Within SevenNet-0 (machine-learned potential), anatase-type O$_{2}$Sn is found to have a unit cell volume of 170.9 Å³ and a number of formula units Z of 4.
Within PET-OMat-S+D3(BJ) (machine-learned potential), trigonal I$_{3}$Sb is found to have a cell volume (hexagonal axes) of 968.5 Å³ and a number of formula units Z of 6.